Calculated properties

Q: What does r2SCAN give for tetragonal AuNi3La2Si4 (#115)?
A: The energy above the convex hull is 24 meV atom⁻¹, the atomization energy per atom is 5.15 eV atom⁻¹, the DOS at EF is 0.46 per eV per atom, the band-structure Sommerfeld coefficient γ_band is 10.7 mJ/(mol K²), the density is 7.52 g/cc and the formation energy with SOC is -0.766 eV atom⁻¹.

Task: estimate the r2SCAN result for cubic PtNi3Si8 (#221).
Answer: orientation-averaged linear thermal expansion coefficient αL(300 K) 9.690 ppm/°C, thermodynamic Grüneisen parameter γth at 300 K 1.792, Cp(300 K) 264.6 J/(mol K) and entropy at 298.15 K 272.9 J/(mol K)

Q: What does PBEsol give for tetragonal gallium(III) phosphide (GaP) (#136)?
A: The frequency of the lowest Γ-point optical mode (negative values denote imaginary frequencies) is 30.36 1/cm, the orientation-averaged linear thermal expansion coefficient αL(300 K) is 4.571 ppm/°C, the thermodynamic Grüneisen parameter γth at 300 K is 0.606, the Cp(300 K) is 44.00 J/(mol K) and the entropy at 298.15 K is 54.04 J/(mol K).
As measured, GaP (F-43m) has a Grüneisen parameter of 0.76 (high-temperature value, thermal expansion), a heat capacity of 43.2 J/(mol K) (300 K) and a standard entropy of 12.5 cal/(mol K) (298 K). As measured, GaP (cubic, F-43m) has a linear thermal expansion coefficient of 4.7 10⁻⁶/K (single crystal, 300 K).

Q: What does r2SCAN give for orthorhombic VSr2O4Cl (#57)?
A: The 50 K vibrational entropy is 18.4 J/(mol K), the 100 K vibrational entropy is 62.4 J/(mol K), the 200 K vibrational entropy is 141.6 J/(mol K), the 298 K vibrational entropy is 201.6 J/(mol K), the 600 K vibrational entropy is 323.2 J/(mol K) and the 1000 K vibrational entropy is 420.8 J/(mol K).

Task: estimate the r2SCAN result for orthorhombic Ga5Cu2Ca (#71).
Answer: energy above the convex hull 33 meV atom⁻¹, atomization energy per atom 3.29 eV atom⁻¹, DOS at EF 0.25 per eV per atom, band-structure Sommerfeld coefficient γ_band 4.72 mJ/(mol K²) and density 6.29 g/cc

Task: estimate the PBEsol+DMFT result for orthorhombic NbZr2HfN4 (#47).
Answer: γel 6.464 mJ/(mol K²)

Q: What does r2SCAN give for tetragonal Pt3RuLa2Ge4 (#115)?
A: The energy above the convex hull is 0.0 meV atom⁻¹, the atomization energy per atom is 5.65 eV atom⁻¹, the DOS at EF is 0.36 per eV per atom, the band-structure Sommerfeld coefficient γ_band is 8.5 mJ/(mol K²), the density is 10.9 g/cc and the formation energy with SOC is -0.969 eV atom⁻¹.

Q: What does PBEsol+DMFT give for cubic titanium mononitride (TiN) (#221)?
A: The γel is 4.100 mJ/(mol K²).
Measurements on TiN (B1, Fm-3m) find a Sommerfeld coefficient of 3.3 mJ/(mol K²) (low-temperature specific heat).

Task: estimate the r2SCAN result for orthorhombic Mn3W13 (#38).
Answer: energy above the convex hull 113 meV atom⁻¹, atomization energy per atom 6.97 eV atom⁻¹, DOS at EF 0.47 per eV per atom, band-structure Sommerfeld coefficient γ_band 17.9 mJ/(mol K²), density 17.28 g/cc and formation energy with SOC 0.118 eV atom⁻¹

Q: What does r2SCAN give for CoNiZnSn (F-43m)?
A: The energy above the convex hull is 98 meV atom⁻¹, the atomization energy per atom is 3.58 eV atom⁻¹, the DOS at EF is 0.26 per eV per atom, the band-structure Sommerfeld coefficient γ_band is 2.44 mJ/(mol K²), the density is 9.25 g/cc and the formation energy with SOC is -0.048 eV atom⁻¹.

Task: estimate the r2SCAN result for tetragonal AlMnPd2 (#123).
Answer: energy above the convex hull 5 meV atom⁻¹, atomization energy per atom 4.49 eV atom⁻¹, DOS at EF 0.25 per eV per atom, band-structure Sommerfeld coefficient γ_band 2.32 mJ/(mol K²) and density 8.44 g/cc

Q: What does PBEsol+DMFT give for cubic ordered HfZrMo0.75W0.25Ir (#215)?
A: The γel is 8.076 mJ/(mol K²).